Calculated properties

crystal; space group; functional; result
CsRb2SbI6; R3; r²SCAN+rVV10; "E_hull 76 meV per atom; E_coh 2.54 eV per atom; mass per unit volume 3.85 g/cm3; ΔH_f (incl. SOC) -1.133 eV per atom"
YZn₃N₃; P6₃/mmc, hexagonal; r2SCAN; "E_hull 0.0 meV per atom; E_coh 3.89 eV per atom; mass per unit volume 6.30 g/cm3"
C₁₁H₁₂NO₅P; P2₁, monoclinic; r²SCAN+rVV10; "E_hull 305 meV per atom; E_coh 4.88 eV per atom; mass per unit volume 1.60 g/cm3"
Ca₂Cu₃O₅; Cmmm, orthorhombic; r2SCAN; "E_hull 28 meV per atom; E_coh 4.75 eV per atom; mass per unit volume 4.96 g/cm3"